Compound & Symmetry & Method & Remark & Result \\
\hline
trigonal Sr₉C₂₈O₆ & P3̄, trigonal & r2SCAN+rVV10 & - & magnetic moment 0.00 μB per formula unit \\
monoclinic TiV₃O₈ & P2/m, monoclinic & PBE & another spin order may be lower & magnetic moment per formula unit 2.99 μB \\